DFT results

[r²SCAN+rVV10 with HSE06 band edges] triclinic NbS3, O incorporated on the S sublattice (O_S), most favourable growth environment for this defect, position 2i, (x, y, z) = (0.38, 0.38, 0.19): energy of defect formation with the Fermi level at the gap centre = 1.20 eV
[hybrid DFT (HSE06)] Zn2P2S6 in C2/m, Br incorporated on the S sublattice (Br_S), 8j site at (0.25, 0.33, 0.25): (+/-) level relative to the valence band maximum = 1.80 eV, (+/-) level's depth below the conduction band minimum = 1.38 eV
[DFT (r2SCAN)] Nb3AsTe3 in P6_3/m: mean imaginary part of the interband dielectric function from 800 to 2500 nm = 23
[DFT (r2SCAN)] Ti3Ru2 in P4/mmm: titanium 3d occupation number per atom = 2.8, occupied Ti 3d band centre relative to E_F = -2.04 eV, ruthenium 4d occupation number per atom = 7.4, occupied Ru 4d band centre relative to E_F = -2.94 eV
[r²SCAN+U+rVV10] C10H22CoN4O16P4 in P-1: NN Co–O separation = 2.06 angstrom
[DFT (LDA)] In2NbVO8 in P2, in the unit cell of In2TaNbO8 (remark: doubtful): hole eff. mass (directional harmonic avg.) = 1.336 mₑ
[DFT (r2SCAN)] Hf3RhIr2Al3 in P-62m: principal EFG component V_zz at the Rh site = 9.71 ×10²¹ V/m², (V_xx − V_yy)/V_zz at the Rh site = 0.00
[r²SCAN+rVV10 shifted to the HSE06 gap] SnGeSe4 in P-42c: refractive index in the long-wavelength limit = 2.71, ε_∞ = 7.33, real refractive index (589 nm) = 3.01, long-wavelength birefringence = 0.087, birefringence at 589 nm = 0.131, threshold energy for direct absorption of 1 per micrometer = 1.59 eV